DFT results

Q: What does SevenNet-l3i5+D3(BJ) (machine-learned potential) give for AlGa<sub>2</sub>N<sub>3</sub> (Cmc2<sub>1</sub>)?
A: The conventional cell volume (24 atoms) is 266.8 Å³.

Q: What does r²SCAN+rVV10 give for PdSO<sub>3</sub> (P2<sub>1</sub>/m)?
A: The volume of the conventional unit cell is 139.3 Å³ and the number of formula units Z is 2.

Task: estimate the DFT (r2SCAN) result for Sc<sub>2</sub>HfN (C222<sub>1</sub>).
Answer: unit cell volume (Z = 4) 284.6 Å³ and volume per atom 17.79 Å³

Q: What does DFT (LDA) give for PtS<sub>2</sub> (P6<sub>3</sub>mc)?
A: The unit cell volume is 109.0 Å³ and the number of atoms in the cell is 6.

Task: estimate the DFT (r2SCAN) result for Ti<sub>10</sub>O<sub>13</sub> (C2/m).
Answer: cell volume (Z = 2) 458.2 Å³

Task: estimate the DFT (LDA) result for SnSi<sub>5</sub> (P3m1).
Answer: unit-cell volume (6 atoms) 129.2 Å³

Q: What does DFT (r2SCAN) give for Li<sub>3</sub>Ta<sub>3</sub>B<sub>8</sub> (R-3m)?
A: The volume of the unit cell (hexagonal axes, Z = 3) is 455.3 Å³ and the volume per atom is 10.84 Å³.

Task: estimate the DFT-PBE result for Cs<sub>2</sub>NaYBi<sub>2</sub> (Ibam).
Answer: unit cell volume 1080 Å³ and number of formula units Z 4